DFT results

Formula, Symmetry, Functional, Result
Sb2STe2, P2/m, r2SCAN+D3(BJ), unit cell volume (10 atoms) 301.8 Å³
Ag3MoI2Br6, "C2/m, no. 12", r2SCAN+U+rVV10, volume of the conventional unit cell 682.3 Å³; number of atoms in the cell 24
Rb2LiAsO4, Cmc21, r²SCAN, volume of the conventional unit cell (Z = 4) 535.4 Å³
Ti2RuAl5, "P4/mmm, no. 123", MACE-MPA-0 (machine-learned potential), cell volume V 122.9 Å³; number of formula units Z 1
Ag2CdSiS2Se2, "Fmm2, no. 42", HSE06, unit cell volume 772.9 Å³; number of atoms in the cell 32
Nb4W2PtCu, "R-3m, no. 166", PBEsol, "conventional cell volume (hexagonal axes, Z = 3) 387.3 Å³; volume per atom 16.14 Å³"
SrAlLaIn, P4mm, SCAN+rVV10, unit cell volume 121.2 Å³; number of formula units Z 1
BaSrLa2Zn4Si4, C2/m, HSE06, conventional cell volume 578.8 Å³; number of atoms in the cell 24; volume per atom 24.11 Å³
LiSrPuBr6, "P-31c, no. 163", r2SCAN+U, unit cell volume (Z = 2) 598.0 Å³; volume per atom 33.22 Å³
Pd10ZnCuBi2, "I4/mmm, no. 139", PBEsol, cell volume (28 atoms) 464.3 Å³
ScInAlGaN4, "Cm, no. 8", HSE12s, unit-cell volume (16 atoms) 165.7 Å³
NaNpO4, Cmmm, r²SCAN, unit cell volume 170.9 Å³; number of atoms in the cell 12